DFT results

[r2SCAN meta-GGA] Ba2Ge3InZn4 (P-4m2, tetragonal): energy above the hull (EAH) = 11 meV/atom, cohesive energy = 2.83 eV atom⁻¹, electronic density of states at the Fermi level N(E_F) = 0.24 per eV per atom, band value of the electronic specific heat coefficient = 5.6 mJ/(mol K²), mass per unit volume = 6.44 g/cm³
[r2SCAN meta-GGA] HfTi2Pd4As4 (Pm): energy above the hull (EAH) = 30 meV/atom, cohesive energy = 4.74 eV atom⁻¹, electronic density of states at the Fermi level N(E_F) = 0.14 per eV per atom, band value of the electronic specific heat coefficient = 3.7 mJ/(mol K²), mass per unit volume = 8.83 g/cm³, formation energy with SOC = -0.769 eV atom⁻¹